Simulation summary

Ti-Co-Sn compound TiCoSn in P-62m, hexagonal by PET-OMat-S (machine-learned potential) => unit-cell volume (Z = 3) 143.2 Å³
ZnCdSn2P3As in P1, triclinic by MACE-MPA-0 (machine-learned potential) => unit-cell volume 203.3 Å³, number of formula units Z 1